Simulation summary

Q: What does DFT (r2SCAN) give for MgZn3Ga [P21/m]?
A: The reflectance at a wavelength of 450 nm is 79 %, the reflectance at a wavelength of 550 nm is 76 %, the reflectance at a wavelength of 633 nm is 74 % and the reflectance at a wavelength of 650 nm is 74 %.

Q: What does r2SCAN+rVV10 give for Mg6Se7 [P-3m1]?
A: The atomic volume is 21.1 Å3/atom.

Q: What does DFT (r2SCAN) give for AlGa3Sr2 [P-6m2, No. 187]?
A: The ΔE_f is -0.53 eV/atom.

Task: estimate the DFT (r2SCAN) result for Ba2SrF8 [C2/m].
Answer: mean on-site force constant Φ_ii of Ba 104 N/m, mean on-site force constant Φ_ii of Sr 94 N/m and mean on-site force constant Φ_ii of F 60 N/m